First-principles data

crystal  symmetry  theory  result
γ′-gallium selenide  -  PET-OMAD-S+D3(BJ) (machine-learned potential)  cell volume V (hexagonal axes) 275.6 Å³; number of formula units Z 6
LiNbO3-type zinc metastannate  #161  r²SCAN  volume of the conventional unit cell (hexagonal axes, 30 atoms) 337.8 Å³; volume per atom 11.26 Å³
Sc2InN3  #164  DFT-LDA  conventional cell volume 67.88 Å³; number of atoms in the cell 6
Ba2PdO3  Immm  MACE-MPA-0 (machine-learned potential)  cell volume V (12 atoms) 218.0 Å³; volume per atom 18.17 Å³
Ba2SiP4  I-42d  LAK  cell volume V (Z = 4) 749.6 Å³
Mg2WPd9  P4/mmm  MACE-MPA-0 (machine-learned potential)  unit cell volume (Z = 1) 187.5 Å³; volume per atom 15.63 Å³
Pt2CdZn  P4/mmm  PET-OMAD-S (machine-learned potential)  cell volume V 61.14 Å³; number of formula units Z 1
NaCl-type aluminum arsenide  -  rSCAN  unit-cell volume 145.4 Å³; number of formula units Z 4; volume per atom 18.17 Å³